First-principles data

1. Au6LiAgZn4 in I4/mmm: AM05 (remark: doubtful: it includes the strain energy of another functional's geometry) energy of mixing from Au3AgZn2 and Au3LiZn2 in the P4/mmm structure -2.145 meV/atom